Within r2SCAN+rVV10, C₁₀H₅IO₃ (space group P-1, triclinic) is found to have a density of states effective mass for electrons of 13 m₀, an electron effective density of states (Nc) at 300 K of 1.2e+21 per cm³, a splitting between the lowest and second-lowest conduction bands of 0.00 eV, a m_h* of 3.6 m₀, a hole density-of-states effective mass of 6.6 m₀ and a N_V (300 K) of 4.3e+20 per cm³.
glassy Si₀.₅₃Y₀.₂₄Zr₀.₂₃O₁.₁₄₄N₀.₄₉ was studied in r2SCAN+rVV10 (remark: a learned potential made the glass), where its κ_min (Cahill-Pohl, 300 K) equals 1.1 W/m-K, its Cahill–Pohl κ_min in the high-temperature limit equals 1.3 W/m-K, its longitudinal sound speed c_L equals 6.14 km/s and its transverse elastic wave velocity equals 3.39 km/s.